Calculations on Pd$_5$InSe$_2$ in I4/mmm with r²SCAN+rVV10 yield a unscreened plasma energy of free electrons of 2.94 eV, a least unscreened plasma energy over polarisations of 1.87 eV, a lowest plasmon of 4.61 eV, a width of clear window above plasmon of 0.00 eV, a plasmonic quality −ε1/ε2 at 633 nm of 0.24 and a sunlight absorbed by an opaque piece of 41 %.
With DFT (r2SCAN), we obtain for CaCu$_3$Ga$_4$ in P4/mmm a unscreened plasma energy of free electrons of 7.05 eV, a least unscreened plasma energy over polarisations of 5.15 eV, a lowest plasmon of 13.40 eV, a plasmonic quality −ε1/ε2 at 633 nm of 0.80, a sunlight absorbed by an opaque piece of 24 % and a daylight through a 10 nm film of 26 %.